According to r2SCAN, Ca2 Ga1 Pd4 Si3 (P4̄m2) has a λ at the reflectance dip of 650 nm and a reflectivity at the dip wavelength of 67 %.